First-principles data

With r2SCAN, we obtain for LaNiRhGaSb in P4/nmm a nearest-neighbour bond length d(Ni–Ga) of 2.46 angstrom, a nearest-neighbour bond length d(Ni–Sb) of 2.49 angstrom, a nearest-neighbour bond length d(Rh–Sb) of 2.63 angstrom and a nearest-neighbour bond length d(La–Ga) of 3.23 angstrom.